| formula | symmetry | measured | functional | result |
|---|---|---|---|---|
| MnRh₃Zn₄ | P4/mmm, No. 123 | - | DFT (r2SCAN) | magnetisation μ0M 0.43 T; spin polarization P at the Fermi energy 1 % |
| Fr₃OsF₇ | P4/mbm, No. 127 | - | DFT (r2SCAN) | magnetisation μ0M 0.097 T |
| Mn3O4 | I41/amd | saturation magnetisation = 0.274 T (body-centred tetragonal, 0 K) | r2SCAN+U | magnetisation μ0M 0.00 T; lowest energy among non-FM spin configurations, referenced to FM -44 meV per magnetic atom |
| Ca₃PuTi₄O₁₂ | Pm, No. 6 | - | r2SCAN+U | magnetisation μ0M 0.31 T; spin polarization P at the Fermi energy 98 % |
| Ca8Ga2Si | C2/m | - | DFT (r2SCAN) | magnetisation μ0M 0.063 T; spin polarization P at the Fermi energy 64 % |
| Mg₂Co₅Ge₄ | Fmmm, No. 69 | - | DFT (r2SCAN) | magnetisation μ0M 0.070 T; spin polarization P at the Fermi energy -47 % |
| K₃Pu₂O₇ | Cmc2₁, No. 36 | - | r2SCAN+U | magnetisation μ0M 0.059 T |
| La₄Ag₂InAl | R3̄m, No. 166 | - | DFT (r2SCAN) | magnetisation μ0M 0.034 T; spin polarization P at the Fermi energy 30 % |
| ZrMnNi4 | F-43m | - | DFT (r2SCAN) | magnetisation μ0M 0.78 T; spin polarization P at the Fermi energy -44 % |
| Fe₄Ni₂GeSi | P4̄m2, No. 115 | - | DFT (r2SCAN) | magnetisation μ0M 1.39 T; spin polarization P at the Fermi energy -20 % |
| TaNbFe₂B₂ | Amm2, No. 38 | - | DFT (r2SCAN) | magnetisation μ0M 0.73 T; spin polarization P at the Fermi energy -16 % |
| Zr₆CoGe₂ | P6̄2m, No. 189 | - | DFT (r2SCAN) | magnetisation μ0M 0.062 T; spin polarization P at the Fermi energy -12 % |